Simulation summary

intermetallic Co$_2$Cu$_2$Al(10$\bar{1}$1) slab in R$\bar{3}$m, slab thickness = 4.4 Å by PBEsol+DMFT -> electronic heat capacity coefficient γ 55.95 mJ/(mol K²)
W2AlB2 in P4/mbm by r²SCAN, harmonic, at constant volume -> harmonic heat capacity at 298 K by r2SCAN 95.0 J/(mol K)
intermetallic Ti$_4$Nb$_3$Pd in Pmmm by DFT (r2SCAN) -> energy above hull 66 meV/atom, cohesive energy 5.37 eV/atom, states at Fermi level 1.33 per eV per atom, unenhanced Sommerfeld coefficient 25.04 mJ/(mol K²), density 7.08 g/cm³
CaZnGa in P63/mmc by DFT (r2SCAN) -> energy above hull 27 meV/atom, cohesive energy 2.59 eV/atom, states at Fermi level 0.40 per eV per atom, unenhanced Sommerfeld coefficient 2.79 mJ/(mol K²), density 4.58 g/cm³
calcium rhodium iridium arsenide (Ca$_2$RhIr$_3$As$_4$) in P$\bar{4}$m2 by DFT (r2SCAN) -> energy above hull 56 meV/atom, cohesive energy 4.96 eV/atom, states at Fermi level 0.42 per eV per atom, unenhanced Sommerfeld coefficient 10.0 mJ/(mol K²), density 9.76 g/cm³, formation energy with spin-orbit coupling -0.707 eV/atom
praseodymium nickel germanide (PrNiGe$_2$) in Cmcm, (001) slab, slab thickness = 4.2 Å by PBEsol+DMFT -> electronic heat capacity coefficient γ 9.096 mJ/(mol K²)
SrFeB in P4/nmm, (100) surface, 9.2 Å film by PBEsol+DMFT -> electronic heat capacity coefficient γ 11.643 mJ/(mol K²)
TiSnTe4 in P2/m by r²SCAN+rVV10 -> energy above hull 57 meV/atom, cohesive energy 3.52 eV/atom, states at Fermi level 0.35 per eV per atom, unenhanced Sommerfeld coefficient 4.98 mJ/(mol K²), density 6.13 g/cm³, formation energy with spin-orbit coupling -0.457 eV/atom
intermetallic NiPt$_2$Cu in Pmmm by PBEsol+DMFT -> electronic heat capacity coefficient γ 27.404 mJ/(mol K²)
nickel copper oxide (Ni$_3$CuO) in Pm$\bar{3}$m by PBEsol+DMFT -> electronic heat capacity coefficient γ 25.550 mJ/(mol K²)
intermetallic NiBi$_4$(101) slab in P4/nbm, slab thickness = 9.0 Å by PBEsol+DMFT -> electronic heat capacity coefficient γ 6.085 mJ/(mol K²)
intermetallic Hf$_2$CoIn in C2/m by DFT (r2SCAN) -> energy above hull 52 meV/atom, cohesive energy 5.25 eV/atom, states at Fermi level 0.76 per eV per atom, unenhanced Sommerfeld coefficient 7.20 mJ/(mol K²), density 11.44 g/cm³, formation energy with spin-orbit coupling -0.298 eV/atom
intermetallic Sr$_3$Ir$_2$Zn$_3$ in Cmcm by DFT (r2SCAN) -> energy above hull 8 meV/atom, cohesive energy 3.36 eV/atom, states at Fermi level 0.31 per eV per atom, unenhanced Sommerfeld coefficient 5.84 mJ/(mol K²), density 7.24 g/cm³, formation energy with spin-orbit coupling -0.337 eV/atom
VFeSb in P63/mmc, -1.5% uniaxial strain along [1-100] by PBEsol+DMFT -> electronic heat capacity coefficient γ 18.423 mJ/(mol K²)
orthorhombic dicobalt silicide (Co2Si) by PBEsol+DMFT -> electronic heat capacity coefficient γ 13.311 mJ/(mol K²)
Mn$_3$P$_2$ (manganese(II) phosphide) in Pnma by DFT (r2SCAN) -> energy above hull 5 meV/atom, cohesive energy 3.84 eV/atom, states at Fermi level 0.38 per eV per atom, unenhanced Sommerfeld coefficient 4.45 mJ/(mol K²), density 5.30 g/cm³ [lab value: Mn3P2 (phase not stated): density = 5.12 g/cm³ (291 K)]
Ta3Ni4 in I4/mmm, -1% uniaxial strain along [100] by PBEsol+DMFT -> electronic heat capacity coefficient γ 9.471 mJ/(mol K²)
nickel rhodium platinum germanide (Ni$_2$RhPtGe$_2$) in P4mm by DFT (r2SCAN) -> energy above hull 0.0 meV/atom, cohesive energy 5.11 eV/atom, states at Fermi level 0.40 per eV per atom, unenhanced Sommerfeld coefficient 5.64 mJ/(mol K²), density 11.72 g/cm³, formation energy with spin-orbit coupling -0.394 eV/atom
PtSn4 by DFT (r2SCAN) -> volume change on forming from the elements -4.62 %, heat of formation -155.0 kJ/mol, energy above competing phases -3.75 kJ/mol, Young's modulus 93.9 GPa, bulk modulus 70 GPa, shear modulus 37 GPa
Zr6InAl in P4/mmm by DFT (r2SCAN) -> energy above hull 0.0 meV/atom, cohesive energy 5.32 eV/atom, states at Fermi level 0.69 per eV per atom, unenhanced Sommerfeld coefficient 13.04 mJ/(mol K²), density 6.62 g/cm³
InTe (indium monotelluride) in P$\bar{6}$m2 by r²SCAN+rVV10 -> vibrational entropy (50 K) 20.6 J/(mol K), vibrational entropy (100 K) 43.6 J/(mol K), vibrational entropy (200 K) 74.2 J/(mol K), vibrational entropy (298 K) 93.4 J/(mol K), vibrational entropy (600 K) 127.6 J/(mol K), vibrational entropy (1000 K) 153.0 J/(mol K) [lab value: InTe (I4/mcm): standard entropy = 25.26 cal/(mol K) (298 K)]
Y$_3$SbTe$_2$ in P$\bar{3}$m1 by r²SCAN+rVV10 -> energy above hull 14 meV/atom, cohesive energy 5.00 eV/atom, states at Fermi level 0.48 per eV per atom, unenhanced Sommerfeld coefficient 6.78 mJ/(mol K²), density 6.11 g/cm³, formation energy with spin-orbit coupling -1.524 eV/atom
scandium gallium germanide (Sc$_2$GaGe) in P2$_1$/m by DFT (r2SCAN) -> energy above hull 3 meV/atom, cohesive energy 4.52 eV/atom, states at Fermi level 0.62 per eV per atom, unenhanced Sommerfeld coefficient 5.88 mJ/(mol K²), density 4.96 g/cm³
intermetallic Sr$_2$AgAu$_3$Bi$_4$ in P$\bar{4}$m2 by r²SCAN+rVV10 -> energy above hull 76 meV/atom, cohesive energy 3.31 eV/atom, states at Fermi level 0.28 per eV per atom, unenhanced Sommerfeld coefficient 6.5 mJ/(mol K²), density 10.28 g/cm³, formation energy with spin-orbit coupling -0.411 eV/atom
rubidium ruthenium oxide (RbRuO$_3$) in R$\bar{3}$m by PBEsol+DMFT -> electronic heat capacity coefficient γ 7.545 mJ/(mol K²)
lanthanum magnesium zinc phosphide (LaMg$_2$ZnP$_3$) in P6$_3$/mmc by DFT (r2SCAN) -> isochoric heat capacity (50 K) 37.1 J/(mol K), isochoric heat capacity (100 K) 90.3 J/(mol K), isochoric heat capacity (200 K) 142.1 J/(mol K), isochoric heat capacity (298 K) 158.2 J/(mol K), isochoric heat capacity (600 K) 170.1 J/(mol K), isochoric heat capacity (1000 K) 172.9 J/(mol K)
intermetallic TaMnGa in I4mm by PBEsol+DMFT -> electronic heat capacity coefficient γ 21.444 mJ/(mol K²)
silver magnesium fluoride (Ag$_2$MgF$_8$) in P2$_1$/c by DFT (r2SCAN) -> vibrational entropy (50 K) 29 J/(mol K), vibrational entropy (100 K) 86 J/(mol K), vibrational entropy (200 K) 194 J/(mol K), vibrational entropy (298 K) 277 J/(mol K), vibrational entropy (600 K) 450 J/(mol K), vibrational entropy (1000 K) 586 J/(mol K)
TaNi2Si2 in I4/mmm by PBEsol+DMFT -> electronic heat capacity coefficient γ 4.840 mJ/(mol K²)
SnSi2As4 in P-42m by DFT (r2SCAN) -> vibrational entropy (50 K) 27.3 J/(mol K), vibrational entropy (100 K) 77.0 J/(mol K), vibrational entropy (200 K) 161.7 J/(mol K), vibrational entropy (298 K) 222.6 J/(mol K), vibrational entropy (600 K) 338.8 J/(mol K), vibrational entropy (1000 K) 426.3 J/(mol K)
AuZn3 in P63/mmc by DFT (r2SCAN) -> energy above hull 20 meV/atom, cohesive energy 2.12 eV/atom, states at Fermi level 0.20 per eV per atom, unenhanced Sommerfeld coefficient 1.84 mJ/(mol K²), density 10.13 g/cm³, formation energy with spin-orbit coupling -0.179 eV/atom [lab value: AuZn3 (Pm-3n): formation enthalpy = -93.8 kJ/mol (298 K)]
rock-salt ZrN in Fm-3m by r²SCAN, harmonic -> vibrational entropy at 298 K by r2SCAN 39.2 J/(mol K), highest phonon at Γ without the LO shift by r2SCAN 487 cm⁻¹, most imaginary phonon (negative, or 0 if there is none) by r2SCAN 0 cm⁻¹, lowest optical phonon at Γ (negative if imaginary) by r2SCAN 487 cm⁻¹, mean phonon frequency by r2SCAN 328 cm⁻¹, zero-point energy by r2SCAN 60.9 meV per atom [lab value: standard entropy = 9.29 cal/(mol K) (298 K, S298 - S0, without zero-point entropy)]